| compound | symmetry | theory | electronic contribution to the relative permittivity at the HSE06 level |
|---|---|---|---|
| LiNa₂SbSe₃ | P2₁3 | HSE06, on the structure from r2SCAN+rVV10 | 5.79 |
| NaAu(SO4)2 | P21/c | HSE06, on the structure from r2SCAN | 2.91 |